Within r²SCAN with HSE06 band edges, S on F's site in Ag2HfF6 (space group P-62m) (site 3g at 0.66 0 0.5) is found to have a zero phonon line (hole capture at charge -1) of 2.54 eV, a relaxation energy (hole capture at charge -1) of 0.68 eV, a mean phonon energy (hole capture at charge -1) of 41 meV, a lower bound on the Huang Rhys factor (hole capture at charge -1) of 16.3 and an emission peak if radiative (hole capture at charge -1) of 1.87 eV. Mg6HgS6Se (space group R3m) was studied in TASK, where its calculated band gap equals 2.29 eV. La5Cd2Sn (space group I4/mcm) (-3.6% biaxial strain in the (001) plane) was studied in r²SCAN, where its density of states within about 0.4 eV of the Fermi level equals 1.311 states/eV per atom, its energy relative to the unstrained cell equals 15.66 meV/atom and its mean in-plane stress, positive in tension equals -1.328 GPa. trigonal thallium magnesium uranium chloride (TlMgUCl₆) (space group No. 163) was studied in r²SCAN+U, where its other spins edge below the valence band top equals 2.40 eV and its other spins edge above the conduction band bottom equals 0.28 eV.